First-principles data

Compound, Symmetry, Theory, Result
ErCo3Si2, P63/mmc, r2SCAN, volume of the unit cell (Z = 6) 472.7 Å³
Na2LiMg3Sb3, P-6, PBEsol, conventional cell volume 923.0 Å³; number of formula units Z 4
rock salt calcium sulfide, -, PET-OMat-S (machine-learned potential), unit cell volume (Z = 4) 186.8 Å³
Rb2PaF7, C2/c, r2SCAN, unit-cell volume 663.6 Å³; number of formula units Z 4
AlIrTe4, P2/m, r2SCAN+D4, cell volume (6 atoms) 152.8 Å³
CdZrAg, P63/mmc, LDA, conventional cell volume 110.8 Å³; number of atoms in the cell 6; volume per atom 18.47 Å³
Zr2N, Pnnm, r2SCAN, volume of the unit cell (6 atoms) 96.82 Å³
B2 LuHg, -, PBEsol, unit cell volume (Z = 1) 46.36 Å³
In3Ga3SbAs5, Cm, LDA, conventional cell volume (24 atoms) 619.5 Å³
nickeline (NiAs), P63/mmc, LDA, conventional cell volume 54.11 Å³; number of formula units Z 2
Ba2MgSb2, P-3m1, HSE06, unit cell volume (Z = 1) 195.5 Å³; volume per atom 39.10 Å³
Ba2InO2N, Cmc21, r2SCAN+rVV10, conventional cell volume 442.1 Å³; number of atoms in the cell 24